Calculated properties

r²SCAN+rVV10 gives triclinic Ba(OH)Br·4H2O (P-1, No. 2) an effective hole mass for density of states calculations of 11 m_0, a N_v at 300 K of 8.7e+20 cm^-3 and a splitting of the top two valence bands of 0.09 eV. r²SCAN+rVV10 gives monoclinic Sb2O2(CO3) (Cm, No. 8) an effective hole mass for density of states calculations of 2.7 m_0, a N_v at 300 K of 1.1e+20 cm^-3 and a splitting of the top two valence bands of 0.87 eV. r²SCAN+rVV10 predicts that orthorhombic ScI2Br (Immm, No. 71) has an effective hole mass for density of states calculations of 1.4 m_0, a N_v at 300 K of 4.2e+19 cm^-3 and a splitting of the top two valence bands of 0.61 eV. r²SCAN+rVV10 predicts that monoclinic Tl2ZnCl2F2 (C2/m, No. 12) has an effective hole mass for density of states calculations of 4.6 m_0, a N_v at 300 K of 2.4e+20 cm^-3 and a splitting of the top two valence bands of 0.06 eV. r²SCAN+rVV10 gives triclinic C26H26Cu2N8O8 (P-1, No. 2) an effective hole mass for density of states calculations of 5.9 m_0, a N_v at 300 K of 3.6e+20 cm^-3, an E(VB) − E(VB−1) in the spin channel of the valence-band maximum of 0.09 eV and an energy spacing ΔE between the α- and β-spin valence-band tops of 0.42 eV. r²SCAN+U+rVV10 predicts that orthorhombic ScVO2Cl2 (Pmm2, No. 25) has an effective hole mass for density of states calculations of 6.2 m_0, a N_v at 300 K of 3.9e+20 cm^-3 and an E(VB) − E(VB−1) in the spin channel of the valence-band maximum of 0.37 eV. r²SCAN+rVV10 gives monoclinic Bi4Te3Se3 (Cm, No. 8) an effective hole mass for density of states calculations of 0.23 m_0, a N_v at 300 K of 2.9e+18 cm^-3 and a splitting of the top two valence bands of 0.65 eV. r²SCAN+rVV10 gives monoclinic C8H5CuN2O2 (P21/c, No. 14) an effective hole mass for density of states calculations of 16 m_0, a N_v at 300 K of 1.6e+21 cm^-3 and a splitting of the top two valence bands of 0.00 eV. r²SCAN+rVV10 gives triclinic SbSeS5 (P1, No. 1) an effective hole mass for density of states calculations of 6.1 m_0, a N_v at 300 K of 3.8e+20 cm^-3 and a splitting of the top two valence bands of 0.07 eV. r²SCAN+rVV10 predicts that orthorhombic CH5MnO4P (Pnma, No. 62) has an effective hole mass for density of states calculations of 14 m_0, a N_v at 300 K of 1.3e+21 cm^-3 and an E(VB) − E(VB−1) in the spin channel of the valence-band maximum of 0.00 eV. r²SCAN+rVV10 gives monoclinic CaB2N2H10 (C2, No. 5) an effective hole mass for density of states calculations of 2.6 m_0, a N_v at 300 K of 1.1e+20 cm^-3 and a splitting of the top two valence bands of 0.46 eV. r²SCAN+rVV10 predicts that monoclinic Ag(NH3)Br (P21/m, No. 11) has an effective hole mass for density of states calculations of 5.9 m_0, a N_v at 300 K of 3.6e+20 cm^-3 and a splitting of the top two valence bands of 0.00 eV. r²SCAN+U+rVV10 predicts that NiCo2O6 (C2/m) has an effective hole mass for density of states calculations of 7.4 m_0, a N_v at 300 K of 5.1e+20 cm^-3 and an E(VB) − E(VB−1) in the spin channel of the valence-band maximum of 0.06 eV. r²SCAN+rVV10 predicts that monoclinic LiHSO4 (P21/c, No. 14) has an effective hole mass for density of states calculations of 18 m_0, a N_v at 300 K of 2e+21 cm^-3 and a splitting of the top two valence bands of 0.00 eV. r²SCAN+rVV10 gives orthorhombic GaPoBr (Pnnm, No. 58) an effective hole mass for density of states calculations of 0.58 m_0, a N_v at 300 K of 1.1e+19 cm^-3 and a splitting of the top two valence bands of 0.00 eV. r²SCAN+rVV10 predicts that monoclinic C10H8Cl2Cu2N2 (P21/c, No. 14) has an effective hole mass for density of states calculations of 13 m_0, a N_v at 300 K of 1.1e+21 cm^-3 and a splitting of the top two valence bands of 0.00 eV. r²SCAN+rVV10 gives C6H4CdN4S2 (P21/m) an effective hole mass for density of states calculations of 3.5 m_0, a N_v at 300 K of 1.7e+20 cm^-3 and a splitting of the top two valence bands of 0.00 eV. r²SCAN+rVV10 predicts that orthorhombic InCl2F (Immm, No. 71) has an effective hole mass for density of states calculations of 12 m_0, a N_v at 300 K of 1.1e+21 cm^-3 and a splitting of the top two valence bands of 0.06 eV. r²SCAN+rVV10 predicts that triclinic SnSO4 (P-1, No. 2) has an effective hole mass for density of states calculations of 1.3 m_0, a N_v at 300 K of 3.6e+19 cm^-3 and a splitting of the top two valence bands of 0.94 eV. r²SCAN+rVV10 predicts that Sb3O2F5 (P2/c) has an effective hole mass for density of states calculations of 8.9 m_0, a N_v at 300 K of 6.7e+20 cm^-3 and a splitting of the top two valence bands of 0.00 eV. r²SCAN+rVV10 gives monoclinic Sn2O(C4O4)·H2O (C2/m, No. 12) an effective hole mass for density of states calculations of 1.4 m_0, a N_v at 300 K of 4.3e+19 cm^-3 and a splitting of the top two valence bands of 0.42 eV. r²SCAN+rVV10 gives HfGeTe4 (Cmc21) an effective hole mass for density of states calculations of 0.51 m_0, a N_v at 300 K of 9.1e+18 cm^-3 and a splitting of the top two valence bands of 0.20 eV. r²SCAN+rVV10 gives orthorhombic HgSe (Pnma, No. 62) an effective hole mass for density of states calculations of 0.64 m_0, a N_v at 300 K of 1.3e+19 cm^-3 and a splitting of the top two valence bands of 0.04 eV. r²SCAN+U+rVV10 predicts that monoclinic FeUBr6 (C2/m, No. 12) has an effective hole mass for density of states calculations of 13 m_0, a N_v at 300 K of 1.2e+21 cm^-3 and an E(VB) − E(VB−1) in the spin channel of the valence-band maximum of 0.01 eV. r²SCAN+rVV10 gives triclinic C12H10Cu3I3N6 (P-1, No. 2) an effective hole mass for density of states calculations of 6.6 m_0, a N_v at 300 K of 4.3e+20 cm^-3 and a splitting of the top two valence bands of 0.00 eV.